Within SevenNet-0 (machine-learned potential), Zr6FeBi2 [P-62m] is found to have a volume of the conventional unit cell (Z = 1) of 201.5 Å³. SrCaSn2Te2S2 [P2/m] was studied in vdW-DF2, where its volume of the conventional unit cell (8 atoms) equals 264.1 Å³. Within DFT (r2SCAN), zinc-blende CoO is found to have a volume of the conventional unit cell of 91.20 Å³ and a number of formula units Z of 4. C4N8O12SeTeY12 [P2/m] was studied in DFT (r2SCAN), where its volume of the conventional unit cell equals 571.9 Å³ and its number of formula units Z equals 1. Within DFT (r2SCAN), Ag3BaF6 [Cmmm] is found to have a volume of the conventional unit cell of 362.8 Å³, a number of atoms in the cell of 20 and a volume per atom of 18.14 Å³. Within DFT (r2SCAN), AuNi3Sn2 [P63/mmc] is found to have a volume of the conventional unit cell of 198.0 Å³ and a number of atoms in the cell of 12. Within hybrid DFT (HSE06), Be7C4N14Si11 [Pmc21] is found to have a volume of the conventional unit cell (72 atoms) of 630.7 Å³. Ca5Cl4S3 [C2/m] was studied in DFT (r2SCAN), where its volume of the conventional unit cell (Z = 2) equals 655.4 Å³ and its volume per atom equals 27.31 Å³. Within DFT (r2SCAN), BCa2FN2 [Pnma] is found to have a volume of the conventional unit cell (24 atoms) of 332.2 Å³. Within r2SCAN+U, Ca4NiCo3Si8O24 [P1] is found to have a volume of the conventional unit cell (Z = 1) of 443.2 Å³. Within r2SCAN+rVV10, B2Be11C4Si [P3m1] is found to have a volume of the conventional unit cell (18 atoms) of 132.1 Å³. AgY5 [P4/mmm] was studied in MACE-MPA-0 (machine-learned potential), where its volume of the conventional unit cell equals 179.7 Å³ and its number of formula units Z equals 1.